Calculated properties

GGA-PBE gives the Mo-Co-Ni compound MoCo2Ni (Pmm2, No. 25) a unit cell volume (Z = 1) of 47.74 Å³ and a volume per atom of 11.93 Å³. GGA-PBEsol gives the hafnium zirconium tin sulfide HfZrSn2S8 (C222, No. 21) a unit cell volume (24 atoms) of 624.6 Å³.